First-principles data

Calculations on Sc2SiGe [Amm2] with PET-OMAD-S (machine-learned potential) yield a conventional cell volume of 144.6 Å³, a number of formula units Z of 2 and a volume per atom of 18.08 Å³.
With r2SCAN+SOC, we obtain for La3YO [Pm-3m] a volume of the unit cell (5 atoms) of 140.0 Å³.
With r2SCAN-L, we obtain for LaPd4Ga [Cmmm] a cell volume V (Z = 2) of 221.2 Å³.
With r2SCAN+rVV10, we obtain for LaNiSb2 [P4/nmm] a unit cell volume of 194.2 Å³ and a number of formula units Z of 2.
Calculations on ThGeS [I4/mmm] with r2SCAN meta-GGA yield a unit cell volume (Z = 4) of 270.1 Å³.
Calculations on GaBNP [Pmc21] with r2SCAN meta-GGA yield a unit-cell volume of 94.57 Å³ and a number of atoms in the cell of 8.
With r2SCAN meta-GGA, we obtain for NbVPt14 [Imm2] a unit-cell volume (Z = 2) of 490.6 Å³.
Calculations on HfPt7 [I4/mmm] with PET-OMat-S (machine-learned potential) yield a cell volume (Z = 2) of 256.2 Å³.
With GGA-PBEsol, we obtain for Co6CuAg [Pmm2] a cell volume V (Z = 1) of 90.81 Å³ and a volume per atom of 11.35 Å³.
Calculations on RbLaO2 [P63/mmc] with GGA-PBE yield a cell volume V of 161.3 Å³ and a number of formula units Z of 2.
Calculations on MgAl2CGe [P3m1] with GGA-PBE yield a unit cell volume (Z = 1) of 78.55 Å³ and a volume per atom of 15.71 Å³.
Calculations on Sc2GaN3 [P2/m] with PET-OMAD-S (machine-learned potential) yield a cell volume of 127.8 Å³ and a number of formula units Z of 2.